tetragonal cadmium gallate in P-42m, tetragonal was studied in DFT-PBEsol, where its unit cell volume (Z = 1) equals 98.56 Å³.